DFT results

1. bismuth(0001)–BaO-terminated barium titanate (001) (cubic perovskite structure) interface: r²SCAN+rVV10 (remark: this method failed a lab check: a work of adhesion's change between two substrates) W_sep 0.37 J/m^2, work of adhesion Wad (at most 2γ_metal) 0.37 J/m^2, Young's contact angle 79 deg